{"compound": "Sc2C", "space_group": "P-3m1", "system": "at 300 K", "method": "DFT (r2SCAN)", "heat-carrier mean free path (median) [nm]": 62, "median group velocity v_g of the heat carriers [km s⁻¹]": 4.3, "median τ of heat-carrying phonons [ps]": 13}
{"compound": "Co2ZnSbO6", "space_group": "P1, #1", "system": "evaluated at temperature T = 600 K", "method": "r2SCAN+U", "heat-carrier mean free path (median) [nm]": 15, "median group velocity v_g of the heat carriers [km s⁻¹]": 3.3, "median τ of heat-carrying phonons [ps]": 4.1}
{"compound": "WSeS", "space_group": "P-3m1, #164", "system": "evaluated at temperature T = 300 K", "method": "r2SCAN+rVV10", "heat-carrier mean free path (median) [nm]": 200, "median group velocity v_g of the heat carriers [km s⁻¹]": 2.8, "median τ of heat-carrying phonons [ps]": 53}
{"compound": "CoNa6Se4", "space_group": "P63mc, #186", "system": "evaluated at temperature T = 300 K", "method": "DFT (r2SCAN)", "heat-carrier mean free path (median) [nm]": 17, "median group velocity v_g of the heat carriers [km s⁻¹]": 1.9, "median τ of heat-carrying phonons [ps]": 7.7}
{"compound": "Rb2PtI6O18", "space_group": "R-3, #148", "system": "evaluated at temperature T = 600 K", "method": "DFT (r2SCAN)", "heat-carrier mean free path (median) [nm]": 7.0, "median group velocity v_g of the heat carriers [km s⁻¹]": 1.8, "median τ of heat-carrying phonons [ps]": 3.6}
{"compound": "Ba4Te3Se", "space_group": "Cmmm, #65", "system": "evaluated at temperature T = 300 K", "method": "r2SCAN+rVV10", "heat-carrier mean free path (median) [nm]": 30, "median group velocity v_g of the heat carriers [km s⁻¹]": 1.5, "median τ of heat-carrying phonons [ps]": 16}
{"compound": "Sc3BO6", "space_group": "Cmc21", "system": "at 600 K", "method": "DFT (r2SCAN)", "heat-carrier mean free path (median) [nm]": 9.6, "median group velocity v_g of the heat carriers [km s⁻¹]": 4.2, "median τ of heat-carrying phonons [ps]": 1.9}
{"compound": "Ca5SrTe6", "space_group": "C2/m, #12", "system": "evaluated at temperature T = 300 K", "method": "r2SCAN+rVV10", "heat-carrier mean free path (median) [nm]": 50, "median group velocity v_g of the heat carriers [km s⁻¹]": 2.0, "median τ of heat-carrying phonons [ps]": 24}